monoclinic Ge5Se6 in C2/m, monoclinic by DFT (r2SCAN) -> magnetic moment 0.00 μB/formula unit
orthorhombic CaCoTc2O6 in Pmc2_1, orthorhombic by r2SCAN+U (remark: the magnetic order is undecided) -> total magnetic moment per formula unit 3.0 μB
cubic AgPd3S4 in Pm-3n, cubic by DFT (r2SCAN) (remark: the magnetic order is undecided) -> total spin moment per formula unit 0.31 μB
cubic Tl6MnTaS8 in P-43m, cubic by r2SCAN+rVV10 -> total spin moment 2.00 μB/formula unit